Crystal, Space group, Method, Remark, Enthalpy of formation [eV atom⁻¹]
monoclinic silver iron palladium oxide (Ag3FePd3O8), #12, r²SCAN+U, -, -0.62
tetragonal intermetallic LaIr2In2, #139, SCAN, doubtful: it includes the strain energy of another functional's geometry, -0.36
monoclinic intermetallic Cu10Al7, #12, DFT-r2SCAN, -, -0.23
tetragonal zinc chromium sulfide (Zn2CrS4), #121, r²SCAN+rVV10, -, -0.70
orthorhombic AsOF, #62, DFT (LDA), doubtful: it includes the strain energy of another functional's geometry, -1.75
orthorhombic Hg4TeSe3, #31, r²SCAN+rVV10, -, -0.20
hexagonal intermetallic Pd2CuZn3Ga3, #189, DFT-r2SCAN, -, -0.26
tetragonal calcium silver silicide (Ca3Ag2Si), #123, MACE-MPA-0 (machine-learned potential), -, -0.33
monoclinic rubidium vanadium fluoride (RbVF4), #15, r²SCAN+U, -, -3.21
orthorhombic titanium gallium nitride (Ti3GaN), #63, DFT-r2SCAN, -, -1.18
tetragonal GdCeO2I2, #99, r²SCAN+rVV10, -, -2.99
orthorhombic Sn3Pd2RhY2La, #38, DFT-r2SCAN, -, -0.98